r2SCAN+rVV10 gives amorphous La44Ta25Si21Hf10 oxide (remark: a learned potential made the glass) a density of 6.286 g/cm³, a Young's modulus of 80.602 GPa, a mean coordination of the cations of 6.057, a mean bond length of 2.225 Å and a formation energy of -3.453 eV/atom. DFT-r2SCAN predicts that orthorhombic NdNi4Cu (Cmmm) has a density of 8.80 g/cm³, an energy above competing phases of 14 meV/atom and a states at Fermi level of 0.78 per eV per atom. r2SCAN+rVV10 gives AlInB$_{8}$P$_{6}$Sb$_{4}$ (No. 6) a density of 4.591 g/cm³, a mean distance to the nearest neighbour of 2.066 Å, a lattice constant a of 6.166 Å, a lattice constant b of 3.563 Å, a lattice constant c of 14.97 Å and a β of the conventional cell of 97.81 °. DFT-r2SCAN gives NbVN$_{2}$ (No. 25) a density of 7.321 g/cm³ and a mean distance to the nearest neighbour of 2.132 Å. DFT-r2SCAN gives LuGa3O6 (P21/c) a density of 6.84 g/cm³, an energy above competing phases of 76 meV/atom and a cohesive energy of 5.47 eV/atom. r2SCAN+rVV10 gives Mg$_{2}$Ag$_{5}$Zn$_{5}$ (No. 12) a density of 8.01 g/cm³, an energy above competing phases of 30 meV/atom, a cohesive energy of 2.40 eV/atom and a states at Fermi level of 0.23 per eV per atom. DFT-r2SCAN predicts that amorphous Mo54Al17Ni17Zr12 (remark: a learned potential made the glass) has a density of 8.182 g/cm³, a mean coordination of 12.498, a mean bond length of 2.827 Å and a formation energy of 0.011 eV/atom. DFT-r2SCAN predicts that Sc$_{2}$W (No. 129) has a density of 6.94 g/cm³, an energy above competing phases of 79 meV/atom, a cohesive energy of 5.26 eV/atom and a states at Fermi level of 0.76 per eV per atom. r2SCAN+rVV10 gives amorphous Zr90La10 oxynitride with 39% N (remark: a learned potential made the glass) a density of 5.60 g/cm³. DFT-HSE06 gives LiTmSiO4 (Pnma) a density of 5.46 g/cm³ and an energy above competing phases of 8 meV/atom. a learned potential predicts that non-crystalline Si-Al-Ti-O (cation ratio Si:Al:Ti = 61:29:10) has a density of 2.395 g/cm³, a number density of 69.298 atoms/nm³ and a mean coordination of the cations of 4.123. r2SCAN+rVV10 predicts that amorphous Ge36Si14Se50 (remark: a learned potential made the glass) has a density of 4.29 g/cm³. DFT-PBEsol predicts that Rh2CoSi (I4/mmm) has a density of 9.882 g/cm³, a mean distance to the nearest neighbour of 2.542 Å, a lattice constant a of 3.846 Å, a lattice constant c of 6.652 Å and a mean distance from the Si site to its 12 nearest neighbours of 2.602 Å. DFT-r2SCAN gives KNaGdTaO$_{5}$ (No. 129) a density of 6.05 g/cm³, an energy above competing phases of -12 meV/atom and a cohesive energy of 6.09 eV/atom. DFT-r2SCAN gives Ge$_{3}$Mo$_{4}$N$_{3}$ (No. 193) a density of 8.13 g/cm³, a cohesive energy of 4.98 eV/atom and a states at Fermi level of 0.452 per eV per atom. a learned potential predicts that amorphous Sb22Si13Ge12Se32.9S20.1 has a density of 3.993 g/cm³, a number density of 33.602 atoms/nm³ and a mean coordination of 2.784.